Computed values

| Compound | Space group | System | Method | Remark | Result | expt. |
|---|---|---|---|---|---|---|
| HfNaK2OF5 | I4mm | - | r2SCAN | - | volume 15.4 Å³/atom | - |
| crystalline Ta3ScN4 on amorphous HfSiO4 | - | - | r2SCAN | a learned potential made the glass; this method failed its lab check | effective work function 4.797 eV | - |
| rock-salt MnN | - | - | r2SCAN | - | mean Bader basin volume (Mn) 7.8 Å³; mean Bader basin volume (N) 10.6 Å³ | - |
| quartz-type AlAsO4(0001)/rhombohedral Al2O3(0001) heterointerface, coincidence cell 2 | - | - | r2SCAN+rVV10 with HSE06 band edges | - | valence offset (film less substrate) -1.16 eV; conduction offset (film less substrate) -3.12 eV | - |
| LaxBi1−xAlO3 (x = 0.5)/K0.5Ag0.5Ta0.25Nb0.75O3 interface (substrate: LaAl0.75Lu0.25O3(001)) | - | - | a dielectric-dependent hybrid+SOC | this method failed a lab check: barrier for electrons | electron barrier from the first layer into the second -1.618 eV | - |
| Ta2Ge | I4/mmm | on the lattice of Ta2Sn | SOGGA | - | lowest optical phonon at the zone centre (negative if imaginary) 133.5 cm⁻¹ | - |
| LaBi2 | Cmmm | - | r2SCAN+rVV10 | - | plasma frequency 4.49 eV; rms Fermi velocity 7.60 ×10⁵ m/s; resistivity times mean free path 20.3 ×10⁻¹⁶ Ω m²; lowest plasma frequency 3.06 eV; highest plasma frequency 5.63 eV; resistivity times mean free path along best axis 13.8 ×10⁻¹⁶ Ω m² | - |
| PdCuK2F6 | I4/mmm | - | r2SCAN | - | energy above hull 7 meV/atom; cohesive energy 3.74 eV/atom; density 4.21 g/cm³ | - |
| TeSe3O8 | Ama2 | -3% uniaxial strain along [010], other dimensions held | r2SCAN+D3(BJ) | - | lowest optical phonon at the zone centre (negative if imaginary) 31.45 cm⁻¹ | - |
| Fe4ZrGe6 | I-42m | - | r2SCAN | - | log moment slope with log volume 7.58; hydrostatic bulk modulus 121 GPa | - |
| ZnTiHf2N | P4/mmm | - | r2SCAN | - | volume 15.7 Å³/atom | - |
| IrMo3N | Pm-3m | on the lattice of Cr3IrN | r2SCAN | - | bulk modulus 594 GPa | - |
| CaZr4Ir5 | P4/mmm | - | r2SCAN | - | states at Fermi level with spin-orbit coupling 0.66 per eV per atom; cohesive energy with spin-orbit coupling 6.44 eV/atom | - |
| ordered Hf0.25Zr0.75O2 | P1 | - | r2SCAN | - | switching barrier upper bound 50.4 meV/atom; polar well depth upper bound 39.2 meV/atom; ideal switching field upper bound 60.7 MV/cm; non-polar reference's energy above the crystal 45.0 meV/atom | - |
| Ru2LaC2 | I4/mmm | - | r2SCAN | - | energy of formation -0.07 eV/atom | - |
| Bi4SnTe7 | P-3m1 | - | r2SCAN+rVV10 | - | field gradient Vzz (Sn) 0.67 ×10²¹ V/m²; field gradient's asymmetry (Sn) 0.00 | - |
| CaBr2·6H2O | P321 | - | r2SCAN+SOC | - | valence spin splitting 2 meV; conduction spin splitting 0.00 meV | - |
| monoclinic Cu2SiS3 | - | Cu vacancy defect (Vac(Cu)), site 4a at 0 0.09 0 | r2SCAN with HSE06 band edges | - | transition level above valence band (0/-1) 0.13 eV; transition level below conduction band (0/-1) 2.33 eV | - |
| VAgBr4 | C2/c | - | r2SCAN+U+rVV10 | - | magnetisation 0.15 T | - |
| Ga2AlSe3 | P-31m | - | r2SCAN+rVV10 | - | bulk modulus 31 GPa | - |
| Mg3KCs4F12 | Im-3m | - | r2SCAN | - | unscreened plasma energy of free electrons 0.61 eV; lowest plasmon 0.78 eV; width of clear window above plasmon 9.20 eV; sunlight absorbed by an opaque piece 94 %; daylight through a 10 nm film 99 %; mean interband ε2 from 800 to 2500 nm 0.47 | - |
| La2RhSi3 | P6/mmm | - | r2SCAN | - | net moment 0.00 μB/atom | - |
| ZrLiCsF6 | P312 | +3% biaxial strain in the (0001) plane | DSH | - | calculated smallest direct gap 13.14 eV | - |
| NbAu5 | Cmmm | -2.4% uniaxial strain along [001] | r2SCAN | - | lowest optical phonon at the zone centre (negative if imaginary) 50.25 cm⁻¹ | - |
| ordered Sb2Se1.5S1.5 | Pmc21 | S vacancy defect (Vac(S)), site 2b at 0.5 0.45 0.27 | HSE06 | further charges may be stable | transition level above valence band (+2/0) 1.09 eV; transition level below conduction band (+2/0) 0.40 eV | - |
| zinc-blende InP | - | diffusion of interstitial N, charge state 0, unpaired electrons: 1 | r2SCAN | In r2SCAN, at the highest saddle, a mostly filled level lies 0.20 eV above the host's conduction edge, so with that method's gap the defect may not hold this charge there | migration barrier (in all three dimensions) 1.39 eV | - |
| LBO (LiB3O5) | - | - | DD-RSH-CAM | - | calculated band gap 11.06 eV | band gap 7.75 eV (298 K, direct) |
| NaBrO3 | P213 | hole carriers | HSE06+SOC | The holes are so heavy that they may hop rather than move in bands, which the calculation assumes | Seebeck coefficient at 900 K (doping 1e+18 per cm³) 837 μV/K; Seebeck coefficient at 900 K (doping 1e+19 per cm³) 638 μV/K; Seebeck coefficient at 900 K (doping 1e+20 per cm³) 439 μV/K; Seebeck coefficient at 900 K (doping 1e+21 per cm³) 237 μV/K | - |
| AsNbO4 | P-1 | sheet, 2 layers | LDA | - | surface electron affinity 3.71 eV | - |
| GaZn4Cu3La2 | P-4m2 | - | r2SCAN | - | plasma frequency 3.66 eV; rms Fermi velocity 3.89 ×10⁵ m/s; resistivity times mean free path 15.7 ×10⁻¹⁶ Ω m²; lowest plasma frequency 2.41 eV; highest plasma frequency 4.15 eV; resistivity times mean free path along best axis 12.4 ×10⁻¹⁶ Ω m² | - |
| IrS2 | Pa-3 | - | HSE06 | - | calculated band gap 0.00 eV | IrS2 (orthorhombic, Pnma): optical gap 0.9 eV (polycrystal, p-type) |
| CuFe | Cmme | - | r2SCAN | - | density 8.45 g/cm³; energy above competing phases 65 meV/atom; cohesive energy 4.21 eV/atom; states at Fermi level 0.47 per eV per atom | - |